r²SCAN+rVV10 run on monoclinic gallium selenide in C2/m finished: density = 5.00 g/cm³, energy relative to competing phases = 17 meV/atom, atomization energy per atom = 3.53 eV per atom [experimental value: GaSe (phase not stated): density = 5.03 g/cm³ (298 K)]
r²SCAN+rVV10 run on orthorhombic KOH·5H2O in Cmm2 finished: density = 1.85 g/cm³, energy relative to competing phases = 21 meV/atom, atomization energy per atom = 3.57 eV per atom
r²SCAN+rVV10 run on antifluorite potassium oxide in Fm-3m finished: density = 2.48 g/cm³, energy relative to competing phases = -214 meV/atom, atomization energy per atom = 2.78 eV per atom [experimental value: density = 2.32 g/cm³ (cubic, 298 K), cohesive energy = 2.72 eV per atom (heats of formation)]
DFT-PBE run on LuIrF6 in R-3 finished: density = 6.04 g/cm³, energy relative to competing phases = 46 meV/atom, atomization energy per atom = 4.93 eV per atom
r²SCAN+rVV10 run on rhombohedral B2BaO6Pt in R-3 finished: density = 6.03 g/cm³, atomization energy per atom = 6.03 eV per atom
r²SCAN+rVV10 run on In2Te in P-3m1 finished: density = 5.75 g/cm³, energy relative to competing phases = 81 meV/atom, atomization energy per atom = 2.81 eV per atom, N(EF) = 0.21 per eV per atom [experimental value: In2Te (phase not stated): density = 6.47 g/cm³]
DFT-PBE run on NaMnVF6 in P-31c finished: density = 3.48 g/cm³, energy relative to competing phases = 30 meV/atom, atomization energy per atom = 4.58 eV per atom
DFT (r2SCAN) run on SrPb3O6 in R3 finished: density = 8.85 g/cm³, energy relative to competing phases = 38 meV/atom, atomization energy per atom = 4.21 eV per atom
r²SCAN+rVV10 run on rhombohedral CI2Lu2 in R-3m finished: density = 8.11 g/cm³, energy relative to competing phases = -56 meV/atom, atomization energy per atom = 5.13 eV per atom
r²SCAN+U run on rhombohedral F9K3Mn2 in R3m finished: density = 3.02 g/cm³, energy relative to competing phases = 95 meV/atom
DFT (r2SCAN) run on rhombohedral Ca3MnNi8 in R3m finished: density = 6.13 g/cm³, energy relative to competing phases = 13 meV/atom, atomization energy per atom = 4.03 eV per atom, N(EF) = 0.69 per eV per atom
r²SCAN+rVV10 run on triclinic B4O5S in P-1 finished: density = 2.05 g/cm³, atomization energy per atom = 6.44 eV per atom
DFT (r2SCAN) run on tetragonal B2C2Pu in P4/mbm finished: density = 9.03 g/cm³, energy relative to competing phases = -28 meV/atom, atomization energy per atom = 6.61 eV per atom, N(EF) = 0.80 per eV per atom
r²SCAN+rVV10 run on orthorhombic AgCs2NbSe4 in Fddd finished: density = 3.25 g/cm³, energy relative to competing phases = 171 meV/atom, atomization energy per atom = 3.74 eV per atom
r²SCAN+U run on tetragonal CuF6Fe in P42/n finished: density = 3.91 g/cm³, energy relative to competing phases = 1 meV/atom
DFT (r2SCAN) run on hexagonal AlCaSn in P-6m2 finished: density = 3.90 g/cm³, atomization energy per atom = 3.43 eV per atom, N(EF) = 0.264 per eV per atom
r²SCAN+rVV10 run on α-molybdenum trioxide in Pnma finished: density = 4.83 g/cm³, atomization energy per atom = 5.71 eV per atom [experimental value: density = 4.72 g/cm³ (molybdite, calculated from X-ray cell), cohesive energy = 2136 kJ/mol (orthorhombic, atomization energy at 0 K)]
DFT-PBEsol run on cubic LiPt2Sc in Fm-3m finished: density = 12.09 g/cm³, N(EF) = 0.41 per eV per atom
DFT-PBEsol run on ScIrZn2 in Fm-3m finished: density = 10.36 g/cm³, N(EF) = 0.62 per eV per atom
r²SCAN+D3 run on BiI2Br in Pnma finished: density = 5.50 g/cm³
DFT-PBEsol run on hexagonal Al2C5Ti2W4 in P-6m2 finished: density = 10.40 g/cm³, N(EF) = 0.19 per eV per atom
r²SCAN+D4 run on triclinic F4O3S2 in P1 finished: density = 2.36 g/cm³, energy relative to competing phases = 65 meV/atom
DFT (r2SCAN) run on orthorhombic MnMoSi in Cmcm finished: density = 7.78 g/cm³, energy relative to competing phases = 42 meV/atom, atomization energy per atom = 4.83 eV per atom, N(EF) = 0.61 per eV per atom
DFT (r2SCAN) run on Be2ThSe4 in Cccm finished: density = 6.17 g/cm³, energy relative to competing phases = 101 meV/atom, atomization energy per atom = 4.68 eV per atom
r²SCAN+rVV10 run on triclinic K2Na2S3Se3 in P1 finished: density = 3.02 g/cm³, energy relative to competing phases = 21 meV/atom, atomization energy per atom = 3.02 eV per atom
r²SCAN+rVV10 run on cubic Ba2O6PaSc in Fm-3m finished: density = 6.91 g/cm³, energy relative to competing phases = -67 meV/atom, atomization energy per atom = 6.97 eV per atom
DFT (r2SCAN) run on cubic BiPdS in P213 finished: density = 9.03 g/cm³, energy relative to competing phases = -5 meV/atom, atomization energy per atom = 3.51 eV per atom, N(EF) = 0.34 per eV per atom
DFT (r2SCAN) run on tetragonal K2Nb2O5 in P4/mmm finished: density = 4.49 g/cm³, atomization energy per atom = 5.67 eV per atom, N(EF) = 0.276 per eV per atom
DFT (r2SCAN) run on hexagonal PbPt2Y in P63/mmc finished: density = 13.53 g/cm³, energy relative to competing phases = 54 meV/atom, atomization energy per atom = 5.44 eV per atom, N(EF) = 0.48 per eV per atom
DFT (r2SCAN) run on hexagonal DyPd2Sn in P63/mmc finished: density = 10.23 g/cm³, energy relative to competing phases = -23 meV/atom, N(EF) = 0.46 per eV per atom
DFT (r2SCAN) run on tetragonal GeHgK2Se4 in I-42m finished: density = 4.94 g/cm³, energy relative to competing phases = -1 meV/atom, atomization energy per atom = 2.85 eV per atom
DFT-PBE run on rhombohedral Cl6K3Lu in R-3c finished: density = 2.55 g/cm³, energy relative to competing phases = 5 meV/atom, atomization energy per atom = 3.69 eV per atom